Simulation summary

Ga₂GeSe₄ (P2₁) / r²SCAN+rVV10 / volume of the conventional unit cell 362.6 Å³ / number of formula units Z 2